Formula; Symmetry; Theory; Result
hexagonal CsBrF2; P6_3/mmc; r²SCAN; "unit cell volume 248.8 Å³; number of atoms in the cell 8"
monoclinic Al2ZnSe2S2; C2; r²SCAN; "unit cell volume 315.4 Å³; number of atoms in the cell 14"
tetragonal InCsS2; I4/mcm; PBEsol; unit cell volume (Z = 4) 468.0 Å³
Rb2AuI; R-3m; PBEsol; "unit cell volume (hexagonal axes) 536.0 Å³; number of formula units Z 3; volume per atom 44.67 Å³"